Calculated properties

Crystal, Space group, Functional, Result
BaAlCuTe2Se, Cmc21, r2SCAN, unit cell volume (24 atoms) 669.4 Å³
Mg2ZnWN4, Pmn21, PBEsol, unit cell volume (16 atoms) 201.3 Å³